Computed values

1. Pd14SnSb (P4/mmm): r²SCAN (remark: metallic, and in good metals electrons carry most of the heat) B/G 3.94, v$_l$ 4.50 km s⁻¹, transverse speed of sound 1.96 km s⁻¹, v$_m$ 2.21 km s⁻¹, θ$_{Debye}$ 265 K, minimum lattice thermal conductivity κ$_{min}$ 0.75 W m⁻¹ K⁻¹
2. BaZnGe (P4/nmm): HSE12+SOC theoretical band gap 0.0 eV